| formula | space group | case | theory | result |
|---|---|---|---|---|
| 4H-SiC | P6₃mc, hexagonal | tungsten-for-silicon substitution (W_Si) (site 1 of 2), 1 in every 16 substituted | r2SCAN+rVV10 | net spin moment of the cell 2 μB; largest spin moment on one atom 0.903 μB |
| MgGaRhO4 | P4122 | - | r2SCAN | field gradient Vzz (Mg) -0.027 ×10²¹ V/m²; field gradient's asymmetry (Mg) 0.93; quadrupole coupling size (Mg) 0.131 MHz; highest NQR line (Mg) 0.035 MHz; field gradient Vzz (Ga) -1.68 ×10²¹ V/m²; field gradient's asymmetry (Ga) 0.34 |
| Ni₃YB | Imma, orthorhombic | - | r2SCAN | states at the Fermi level 0.51 per eV per atom |
| Ta3Mo3N4 | Cm | - | r2SCAN | energy of formation -0.9 eV/atom |
| Zr2AsP | R3m | - | r2SCAN | elastic constant (C11) 218 GPa; elastic constant (C12) 76.8 GPa; elastic constant (C13) 95.2 GPa; elastic constant (C33) 240 GPa; elastic constant (C44) 107 GPa; elastic constant (C14) -17.7 GPa |
| La2PtZn3Ge4 | P-4m2 | - | r2SCAN | states at the Fermi level 0.31 per eV per atom |
| AlB₄P₅ | R3m, rhombohedral | - | r2SCAN | volume 13 Å³/atom |
| CdAg₂O₄ | I4₁/amd, tetragonal | - | r2SCAN+U | calculated least direct gap 1.11 eV |